Computed values

calcium vanadium oxide CaV₂O₄ in #70 / r2SCAN+U / unit cell volume: 672.6 Å³ / number of atoms in the cell: 56 / volume per atom: 12.01 Å³
rubidium potassium tungsten sulfide Rb₂KWS₄ in #121 / DFT-HSE06 / volume of the unit cell (Z = 2): 506.5 Å³